Computed values

Calculations on monoclinic SnK2Cl6 (P21/c) with PBEsol yield a unit-cell volume (Z = 2) of 505.4 Å³.
With r2SCAN+D4, we obtain for A15 Nb3Pb (Pm-3n) a unit-cell volume of 152.5 Å³, a number of atoms in the cell of 8 and a volume per atom of 19.06 Å³.
Calculations on Föppl-structure Li2O2 with r2SCAN yield a unit-cell volume of 63.68 Å³ and a number of formula units Z of 2.
Calculations on monoclinic MnP4O12 (C2/c) with r2SCAN+U yield a unit-cell volume (68 atoms) of 843.2 Å³.
Calculations on triclinic Nb2In2O7 (P1) with r2SCAN yield a unit-cell volume of 168.2 Å³ and a number of atoms in the cell of 11.
With rVV10, we obtain for monoclinic TlAuI4 (C2/m) a unit-cell volume (Z = 2) of 477.6 Å³.
With HSE12, we obtain for WNi8 (I4/mmm) a unit-cell volume (18 atoms) of 195.1 Å³.
Calculations on orthorhombic Tl2CoSr2O6 (Cmce) with PBE+U yield a unit-cell volume of 664.4 Å³, a number of atoms in the cell of 44 and a volume per atom of 15.10 Å³.